DFT results

1. Cr2Ge5Ti4 (Ibam), neutral titanium vacancy (V_Ti), Ti-rich chemical potentials, position 8j, (x, y, z) = (0.24, 0.44, 0): r2SCAN meta-GGA formation energy 2.1 eV
2. Ir3Mg2Zn3 (Amm2), neutral iridium vacancy (V_Ir) (site 1 of 2), supercell size: 24 atoms, reference: pure elements: DFT-LDA (remark: doubtful: it includes the strain energy of another functional's geometry) formation energy 1.5 eV
3. AlMnSc (Imma), neutral aluminum vacancy (V_Al), aluminum-rich environment: r2SCAN meta-GGA formation energy 2.5 eV
4. CoFe4Ga2 (R-3m), neutral gallium vacancy (V_Ga), gallium-rich environment: r2SCAN meta-GGA (remark: ends as Fe on Ga's site beside a vacancy of Fe) formation energy 1.1 eV
5. BiSb3Y4 (Pm-3m), neutral interstitial bismuth (Bi_i), supercell size: 32 atoms, reference: pure elements: vdW-DF3-opt2 (remark: doubtful: it includes the strain energy of another functional's geometry) formation energy 3.9 eV
6. elpasolite-type F6FeK2Li, neutral lithium-on-iron antisite defect (Li_Fe), supercell size: 40 atoms, reference: pure elements: r2SCAN meta-GGA formation energy 4.5 eV
7. B3NbSc (Cmcm), neutral interstitial boron (B_i), supercell size: 50 atoms, reference: pure elements: DFT (PBEsol) formation energy 2.4 eV
8. In2AlAsSb2 (I-4m2), neutral Al interstitial, 30-atom cell, from the pure elements: vdW-DF-C09 (remark: doubtful: it includes the strain energy of another functional's geometry) formation energy 2.0 eV